First-principles data

Ba$_{6}$Te$_{4}$O$_{12}$Cl$_{4}$ (C2/m, no. 12); r2SCAN; number of 5p electrons per barium atom in filled states: 5.9; barium 5p band centre (filled states only, valence band top at zero): -10.60 eV; number of 5s electrons per tellurium atom in filled states: 1.3; tellurium 5s band centre (filled states only, valence band top at zero): -8.09 eV; number of 5p electrons per tellurium atom in filled states: 2.0; tellurium 5p band centre (filled states only, valence band top at zero): -3.85 eV
Zn$_{2}$Pt$_{7}$Ca$_{3}$ (R$\bar{3}$m, no. 166); r2SCAN; number of 5d electrons per platinum atom in filled states: 9.2; occupied Pt 5d band center relative to the Fermi level: -3.24 eV; number of 3d electrons per zinc atom in filled states: 10; occupied Zn 3d band center relative to the Fermi level: -7.42 eV
SnLi$_{2}$KF$_{8}$ (P$\bar{1}$, no. 2); r2SCAN; number of 3p electrons per potassium atom in filled states: 6.0; potassium 3p band centre (filled states only, valence band top at zero): -9.28 eV; number of 5s electrons per tin atom in filled states: 0.5; tin 5s band centre (filled states only, valence band top at zero): -5.79 eV; number of 5p electrons per tin atom in filled states: 0.7; tin 5p band centre (filled states only, valence band top at zero): -3.50 eV
Fe$_{2}$CoRbBr$_{8}$ (P1, no. 1); r2SCAN+U+rVV10; number of 4p electrons per rubidium atom in filled states: 6.0; rubidium 4p band centre (filled states only, valence band top at zero): -9.98 eV; number of 3d electrons per cobalt atom in filled states: 7.3; cobalt 3d band centre (filled states only, valence band top at zero): -4.03 eV; number of 3d electrons per iron atom in filled states: 6.1; iron 3d band centre (filled states only, valence band top at zero): -4.96 eV
Zn$_{2}$Pd$_{2}$La$_{3}$Ge$_{4}$ (Immm, no. 71); r2SCAN; number of 5d electrons per lanthanum atom in filled states: 2.1; occupied La 5d band center relative to the Fermi level: -2.58 eV; number of 4f electrons per lanthanum atom in filled states: 0.2; occupied La 4f band center relative to the Fermi level: -1.65 eV; number of 4d electrons per palladium atom in filled states: 9.2; occupied Pd 4d band center relative to the Fermi level: -3.37 eV
C$_{32}$H$_{32}$N$_{2}$O$_{4}$S$_{4}$ (P$\bar{1}$, no. 2); r2SCAN+rVV10; number of 2p electrons per nitrogen atom in filled states: 3.1; nitrogen 2p band centre (filled states only, valence band top at zero): -5.39 eV; number of 3p electrons per sulfur atom in filled states: 3.7; sulfur 3p band centre (filled states only, valence band top at zero): -4.29 eV
GaFeRu$_{2}$ (Fm$\bar{3}$m, no. 225); r2SCAN; number of 4d electrons per ruthenium atom in filled states: 7.4; occupied Ru 4d band center relative to the Fermi level: -2.53 eV; number of 3d electrons per iron atom in filled states: 6.4; occupied Fe 3d band center relative to the Fermi level: -3.63 eV; number of 4s electrons per gallium atom in filled states: 1.1; occupied Ga 4s band center relative to the Fermi level: -7.44 eV
C8H24AsInSi2 (P-1); r2SCAN+rVV10; number of 4s electrons per arsenic atom in filled states: 1.5; arsenic 4s band centre (filled states only, valence band top at zero): -9.68 eV; number of 4p electrons per arsenic atom in filled states: 3.8; arsenic 4p band centre (filled states only, valence band top at zero): -1.49 eV; number of 1s electrons per hydrogen atom in filled states: 0.6; hydrogen 1s band centre (filled states only, valence band top at zero): -4.76 eV
C$_{12}$H$_{10}$Cl$_{2}$Cu$_{2}$N$_{2}$ (P2$_{1}$/c, no. 14); r2SCAN+rVV10; number of 2p electrons per nitrogen atom in filled states: 3.2; nitrogen 2p band centre (filled states only, valence band top at zero): -5.85 eV; number of 1s electrons per hydrogen atom in filled states: 0.6; hydrogen 1s band centre (filled states only, valence band top at zero): -7.15 eV; number of 3d electrons per copper atom in filled states: 9.8; copper 3d band centre (filled states only, valence band top at zero): -0.98 eV
RhNi$_{3}$Fe$_{2}$ (Cmmm, no. 65); r2SCAN; number of 3d electrons per iron atom in filled states: 6.6; occupied Fe 3d band center relative to the Fermi level: -3.45 eV; number of 3d electrons per nickel atom in filled states: 8.8; occupied Ni 3d band center relative to the Fermi level: -2.36 eV; number of 4d electrons per rhodium atom in filled states: 8.4; occupied Rh 4d band center relative to the Fermi level: -3.13 eV
Ni2GaGe (P21); r2SCAN; number of 3d electrons per nickel atom in filled states: 8.9; occupied Ni 3d band center relative to the Fermi level: -2.51 eV; number of 4s electrons per gallium atom in filled states: 1.2; occupied Ga 4s band center relative to the Fermi level: -7.54 eV; number of 4p electrons per gallium atom in filled states: 2.4; occupied Ga 4p band center relative to the Fermi level: -5.00 eV
RhLa$_{3}$C$_{4}$ (C2/m, no. 12); r2SCAN; number of 2p electrons per carbon atom in filled states: 3.0; occupied C 2p band center relative to the Fermi level: -4.89 eV
NpBiSrO$_{6}$ (P$\bar{3}$1c, no. 163); r2SCAN; number of 5f electrons per neptunium atom in filled states: 3.5; neptunium 5f band centre (filled states only, valence band top at zero): -1.75 eV; number of 2p electrons per oxygen atom in filled states: 4.7; oxygen 2p band centre (filled states only, valence band top at zero): -1.93 eV
C2H6TeI2 (C2/c); r2SCAN+rVV10; number of 5p electrons per iodine atom in filled states: 5.4; iodine 5p band centre (filled states only, valence band top at zero): -1.20 eV
Ag5Sc2Cl12 (C2/m); r2SCAN+rVV10; number of 4d electrons per silver atom in filled states: 9.8; occupied Ag 4d band center relative to the Fermi level: -2.63 eV; number of 3d electrons per scandium atom in filled states: 1.5; number of 3p electrons per chlorine atom in filled states: 5.5; occupied Cl 3p band center relative to the Fermi level: -3.32 eV
Nb2V2CoNi (Amm2); r2SCAN; number of 3d electrons per nickel atom in filled states: 8.8; occupied Ni 3d band center relative to the Fermi level: -2.47 eV
NbNiRuIr (Pmmm); r2SCAN; number of 4d electrons per niobium atom in filled states: 4.2; occupied Nb 4d band center relative to the Fermi level: -3.48 eV; number of 3d electrons per nickel atom in filled states: 8.7; occupied Ni 3d band center relative to the Fermi level: -2.24 eV; number of 4d electrons per ruthenium atom in filled states: 7.3; occupied Ru 4d band center relative to the Fermi level: -2.88 eV
Na3Ca2TcO6 (C2/m); r2SCAN; number of 4d electrons per technetium atom in filled states: 4.6; technetium 4d band centre (filled states only, valence band top at zero): -4.21 eV; number of 2p electrons per oxygen atom in filled states: 5.2; oxygen 2p band centre (filled states only, valence band top at zero): -3.13 eV
RbV$_{2}$O$_{13}$I$_{3}$ (Ima2, no. 46); r2SCAN; number of 2p electrons per oxygen atom in filled states: 4.8; oxygen 2p band centre (filled states only, valence band top at zero): -2.54 eV
CaSrAsI (R3m, no. 160); r2SCAN+rVV10; number of 4s electrons per arsenic atom in filled states: 1.8; arsenic 4s band centre (filled states only, valence band top at zero): -8.82 eV; number of 4p electrons per arsenic atom in filled states: 5.0; arsenic 4p band centre (filled states only, valence band top at zero): -0.68 eV; number of 5p electrons per iodine atom in filled states: 5.7; iodine 5p band centre (filled states only, valence band top at zero): -3.72 eV
AlZn$_{3}$Hf$_{2}$ (Pmm2, no. 25); r2SCAN; number of 5d electrons per hafnium atom in filled states: 3.6; occupied Hf 5d band center relative to the Fermi level: -2.07 eV; number of 3d electrons per zinc atom in filled states: 9.9; occupied Zn 3d band center relative to the Fermi level: -7.44 eV; number of 3p electrons per aluminum atom in filled states: 2.8; occupied Al 3p band center relative to the Fermi level: -3.14 eV
La2Ag4Zn5 (Fmmm); r2SCAN; number of 3d electrons per zinc atom in filled states: 10; occupied Zn 3d band center relative to the Fermi level: -7.44 eV
Co$_{2}$Y$_{5}$O$_{12}$ (P1, no. 1); r2SCAN+U; number of 4d electrons per yttrium atom in filled states: 1.1; yttrium 4d band centre (filled states only, valence band top at zero): -2.33 eV; number of 3d electrons per cobalt atom in filled states: 6.8; cobalt 3d band centre (filled states only, valence band top at zero): -4.03 eV; number of 2p electrons per oxygen atom in filled states: 4.9; oxygen 2p band centre (filled states only, valence band top at zero): -2.07 eV
Zn$_{2}$Rh$_{2}$Mg (P4/mbm, no. 127); r2SCAN; number of 4d electrons per rhodium atom in filled states: 8.9; occupied Rh 4d band center relative to the Fermi level: -2.06 eV; number of 3d electrons per zinc atom in filled states: 10; occupied Zn 3d band center relative to the Fermi level: -7.07 eV